## BaSn2O3 (space group Pnna), 119Sn Mössbauer spectroscopy
r²SCAN results
isomer shift (IS) at the Sn site relative to CaSnO3 or SnO2: 2.25 mm/s
Sn quadrupole splitting: 2.17 mm/s
main component Vzz of the EFG tensor at Sn: -25.5 ×10²¹ V/m²
ηQ(Sn): 0.40

## MoFeSn (space group F-43m), 119Sn Mössbauer spectrum
r²SCAN results
isomer shift (IS) at the Sn site relative to CaSnO3 or SnO2: 1.43 mm/s
Sn quadrupole splitting: 0.00 mm/s

## Ba2Mg6Sn3 (space group P-62m), 119Sn Mössbauer spectrum
r²SCAN results
isomer shift (IS) at the Sn site relative to CaSnO3 or SnO2: 1.89 mm/s
Sn quadrupole splitting: 0.58 mm/s
main component Vzz of the EFG tensor at Sn: -6.95 ×10²¹ V/m²
ηQ(Sn): 0.23

## monoclinic CsSnCl3, 119Sn Mössbauer spectroscopy
r2SCAN+rVV10 results
isomer shift (IS) at the Sn site relative to CaSnO3 or SnO2: 3.53 mm/s
Sn quadrupole splitting: 1.36 mm/s
main component Vzz of the EFG tensor at Sn: -16.3 ×10²¹ V/m²
ηQ(Sn): 0.15

## CeNiSn (space group Pnma), 119Sn Mössbauer spectrum
r²SCAN results
isomer shift (IS) at the Sn site relative to CaSnO3 or SnO2: 1.75 mm/s

## Ba4Ag3Sn (space group Pmm2), 119Sn Mössbauer spectrum
r²SCAN results
isomer shift (IS) at the Sn site relative to CaSnO3 or SnO2: 1.98 mm/s
Sn quadrupole splitting: 1.07 mm/s
main component Vzz of the EFG tensor at Sn: -12.8 ×10²¹ V/m²
ηQ(Sn): 0.20

## Cu2NiSnS4 (space group P1), 119Sn Mössbauer spectroscopy
r²SCAN results
isomer shift (IS) at the Sn site relative to CaSnO3 or SnO2: 1.69 mm/s
Sn quadrupole splitting: -0.10 mm/s
main component Vzz of the EFG tensor at Sn: 1.01 ×10²¹ V/m²
ηQ(Sn): 0.94